DFT results

1. alpha-zinc thioaluminate: r2SCAN+rVV10 theoretical density 3.30 g cm⁻³, energy relative to the most stable decomposition products -39 meV atom⁻¹, energy of cohesion 4.29 eV/atom [lab value: density = 3.306 g/cm³ (spinel, calculated from lattice parameter)]
2. rhombohedral TiMgAc2O6 [R-3]: r2SCAN theoretical density 8.14 g cm⁻³, energy relative to the most stable decomposition products -58 meV atom⁻¹, energy of cohesion 6.61 eV/atom